Calculated properties

According to r²SCAN, Fr2CaH4 (I4/mmm) has a lowest optical phonon at the zone centre (negative if imaginary) of 38.83 cm⁻¹, a mean electronic relative permittivity of 3.259, a long-wavelength refractive index (mean over directions) of 1.805 and a birefringence (extraordinary less ordinary index) of -0.019.

At the PBEsol with spin–orbit coupling level, ZrPtAl (P6̄2c) shows a plasma energy of 1.8 eV, a root mean square Fermi speed of 0.22 ×10⁶ m/s, a states of both spins at Fermi level of 0.43 per eV per atom, an electron phonon coupling lambda of 0.42, a transport electron phonon coupling of 0.41 and a phonon energy below which half of the transport coupling lies of 13 meV.

At the r²SCAN level, Y₃AgIn (Cmcm) shows a calculated band gap of 0.0 eV.

At the r²SCAN level, Pd14AgGe (Amm2) shows a net moment of 0.2 μB per atom.

At the r²SCAN+rVV10 level, CH₄N₃Rb (Pnma) shows a rms displacement at 298 K (N, a) of 0.165 Å, a rms displacement at 298 K (N, b) of 0.128 Å, a rms displacement at 298 K (N, c) of 0.157 Å, a rms displacement at 298 K (H, a) of 0.193 Å, a rms displacement at 298 K (H, b) of 0.170 Å and a rms displacement at 298 K (H, c) of 0.191 Å.

At the r²SCAN level, Ag₂PdRuF₈ (P1̄) shows an elastic constant (C44) of 12.1 GPa, an elastic constant (C55) of 10.3 GPa, an elastic constant (C66) of 24.4 GPa, an elastic constant (C14) of 0.6 GPa, an elastic constant (C15) of -2.4 GPa and an elastic constant (C16) of -3.0 GPa.

According to r²SCAN+rVV10, FrGdS2 (R-3m) has an energy of formation of -2.1 eV per atom.

At the r²SCAN level, Sr₂ThH₈ (Immm) shows a vibrational free energy (50 K) of 125 meV/atom, a vibrational free energy (100 K) of 123 meV/atom, a vibrational free energy (200 K) of 116 meV/atom, a vibrational free energy (298 K) of 104 meV/atom, a vibrational free energy (600 K) of 45 meV/atom and a vibrational free energy (1000 K) of -80 meV/atom.

According to r²SCAN, NbWV4 (F-43m) (on the lattice of MnWV4) has a lowest optical phonon at the zone centre (negative if imaginary) of 179.7 cm⁻¹.

At the r²SCAN+rVV10 level, the LaMg₂(100)/ruthenium diselenide (100) interface (remark: this method failed a lab check: work of separation) shows a work of separation of 2.92 J/m².

At the TASK level, RbKOsO₂F₄ (Cm) (pressure: 4 GPa) shows a calculated smallest direct gap of 1.909 eV.

At the HSE06 with spin–orbit coupling level, holes in SnGe4O9 (C2) shows a Seebeck coefficient at 600 K (doping 1e+18 per cm³) of 791 μV/K, a Seebeck coefficient at 600 K (doping 1e+19 per cm³) of 593 μV/K, a Seebeck coefficient at 600 K (doping 1e+20 per cm³) of 395 μV/K and a Seebeck coefficient at 600 K (doping 1e+21 per cm³) of 197 μV/K.